Calculated properties

Formula & Space group & Functional & N(E_F) [per eV per atom] \\
\hline
SrCa7Mn6Ti2O23 & P1 & r2SCAN+U & 0.070 \\
AgGaAl2 & P4/mmm & r2SCAN & 0.30 \\
Pd8AsP2 & C2/m & r2SCAN & 0.31 \\
Sc3Ni8Pd & R3m & r2SCAN & 0.84 \\
Mg4ZrRh5 & P4/mmm & r2SCAN & 0.39 \\
LaYCu4 & Immm & r2SCAN & 0.53 \\
ErPdSn & Pnma & r2SCAN & 0.40 \\
Ni3Cu & P-6m2 & r2SCAN & 0.79 \\
MnRu3 & Imm2 & r2SCAN & 0.78 \\
La6BiSe5 & C2/m & r2SCAN+rVV10 & 0.52 \\
NaCuSe3 & C2/c & r2SCAN & 0.30 \\
Nb3V3Sb2 & Pmm2 & r2SCAN & 0.37 \\
ordered Zr3In0.5Ga0.5 & Pm-3 & r2SCAN & 1.07 \\
SrPtAl2Ge & I4mm & r2SCAN & 0.29 \\
SrPt2 & Fd-3m & r2SCAN & 0.67 \\
NiI2F2 & Cmmm & r2SCAN+U+rVV10 & 0.57 \\
CoRuZnGa & I-4m2 & r2SCAN & 0.40 \\
ZrTa2B4 & Immm & r2SCAN & 0.14 \\
Pt4Cu5Ge & P-1 & r2SCAN & 0.28 \\
SrY4Mg5 & P4/mmm & r2SCAN & 0.86 \\
FePd2 & P-3m1 & r2SCAN & 0.64 \\
Mg2InSn3 & P4/mmm & r2SCAN & 0.43 \\
Bi (bismuth) & Pmmn & r2SCAN+rVV10 & 0.18 \\
Nb2IrB2 & Immm & r2SCAN & 0.49 \\